## MgCN2 (space group P63/mmc), Cu on Mg's site
hybrid DFT (HSE06) results
transition level above valence band (+1/0): 0.18 eV
transition level below conduction band (+1/0): 4.79 eV
transition level above valence band (0/-1): 2.24 eV
transition level below conduction band (0/-1): 2.73 eV